DFT results

- Ti6SnBi [Pm-3]: r2SCAN shear modulus 56.7 GPa, Young's modulus 145 GPa, Poisson ratio 0.28, density 6.89 g/cm³, hydrostatic bulk modulus 108 GPa, universal anisotropy index 0.20
- In3AgP2Se2 [P-4m2], vacant selenium site: r²SCAN+rVV10 with HSE06 band edges (remark: further charges may be stable) transition level above valence band (+2/0) 0.15 eV, transition level below conduction band (+2/0) 0.79 eV
- NbTa4Ge [Amm2]: PET-OMat-S (machine-learned potential) transverse speed of sound in a polycrystal 1.928 km/s, elastic Debye temperature 248.0 K
- CuRuSrSi2 [I-4m2]: LDA density of states within about 0.2 eV of the Fermi level 0.607 states/eV per atom
- YRb2P2S7 [C2]: r²SCAN + spin-orbit coupling valence spin splitting 4 meV, conduction spin splitting 2 meV
- CsSnI3 [P4/mbm]: r²SCAN+rVV10 hole mass (in the ab plane) 0.096 m_e, hole mass (along c) 0.059 m_e
- Cu2PdFe [P4mm]: HSE06 volume 13.2 Å³/atom
- Sn4Pd3RhCa2 [P-4m2]: r2SCAN interband ε2 (3 eV) 5.6, interband ε2 (5 eV) 6.6
- Pt2PdSrO6 [Cmmm], free holes: r²SCAN + spin-orbit coupling (remark: The undoped crystal's own electrons and holes change the coefficient by 10 μV/K or more up to 10¹⁸ per cm³ at 300 K, up to 10²⁰ at 600 K and up to 10²⁰ at 900 K, and the second set's often at heavier doping and lower temperature too. Those values hang on the gap, and on giving electrons and holes the same relaxation time. r2SCAN usually makes a gap too narrow. HSE06 gives these bands a gap of 1.67 eV) Seebeck coefficient at 900 K (doping 1e+18 per cm³) 17 μV/K, Seebeck coefficient at 900 K (doping 1e+19 per cm³) 40 μV/K, Seebeck coefficient at 900 K (doping 1e+20 per cm³) 213 μV/K, Seebeck coefficient at 900 K (doping 1e+21 per cm³) 211 μV/K
- CdCu2GeTe2S2 [Fmm2], n-type conduction: r²SCAN + spin-orbit coupling (remark: The undoped crystal's own electrons and holes change the coefficient by 10 μV/K or more up to 10¹⁹ per cm³ at 600 K and up to 10¹⁹ at 900 K, and the second set's often at heavier doping and lower temperature too. Those values hang on the gap, and on giving electrons and holes the same relaxation time. r2SCAN usually makes a gap too narrow. HSE06 gives these bands a gap of 0.72 eV) Seebeck coefficient at 900 K (doping 1e+18 per cm³) -74 μV/K, Seebeck coefficient at 900 K (doping 1e+19 per cm³) -117 μV/K, Seebeck coefficient at 900 K (doping 1e+20 per cm³) -144 μV/K
- 1L-yttrium oxyiodide/1L-MgPSe3: r²SCAN+rVV10 with HSE06 band edges electron barrier from the lower sheet into the upper 1.15 eV
- SnCdAg2S4 [Pmn2_1], n-type conduction: r²SCAN + spin-orbit coupling (remark: The undoped crystal's own electrons and holes change the coefficient by 10 μV/K or more up to 10¹⁸ per cm³ at 900 K, and the second set's often at heavier doping and lower temperature too. Those values hang on the gap, and on giving electrons and holes the same relaxation time. r2SCAN usually makes a gap too narrow. HSE06 gives these bands a gap of 1.41 eV) Seebeck coefficient at 300 K (doping 1e+18 per cm³) -249 μV/K, Seebeck coefficient at 300 K (doping 1e+19 per cm³) -93 μV/K, Seebeck coefficient at 300 K (doping 1e+20 per cm³) -27 μV/K